Computed values

Crystal & Space group & System & Theory & Result \\
\hline
NbSi & Cmcm & - & WC & density of states N(E) averaged over approximately E_F ± 0.2 eV 0.555 states/eV per atom; average Fermi velocity 5.068 10⁵ m/s \\
YCrF5 & P2_1/c & - & r2SCAN+U & shear modulus 15.7 GPa; E-modulus 39.0 GPa; Poisson's ratio (μ) 0.24; density ρ 3.27 g cm⁻³; modulus of hydrostatic compression 22.7 GPa; Ranganathan–Ostoja-Starzewski anisotropy index 5.1 \\
RbSH & P2_1/m & - & r2SCAN+rVV10 & average phonon frequency of the Rb atoms 70 1/cm; average phonon frequency of the H atoms 1088 1/cm; average phonon frequency of the S atoms 142 1/cm \\
Ca3Te2S & P-3m1 & at a temperature of 600 K & r2SCAN+rVV10 & cubic anharmonicity of the forces at classical thermal amplitudes as a percentage of the harmonic term 27; 100 × τ_4ph⁻¹/τ_total⁻¹ for heat-carrying modes 14; wave-like tunneling share of κ_L in percent 7 \\